CdSbI in P21/m, freestanding sheet, 1 layer | rVV10 | cleaving energy 0.3 J/m²
YMg2Zn in Cmcm | DFT (r2SCAN) | g(EF) 0.43 per eV per atom
Au3InSb in Cmcm | DFT (r2SCAN) | Im ε_inter at ħω = 0.5 eV 34 | Im ε_inter at ħω = 0.75 eV 42 | Im ε_inter at ħω = 1 eV 36 | Im ε_inter at ħω = 1.25 eV 29 | Im ε_inter at ħω = 1.5 eV 28 | Im ε_inter at ħω = 2 eV 20
K3MnGa2O6(OH)4 in P1 | DFT (r2SCAN) | bulk modulus 25 GPa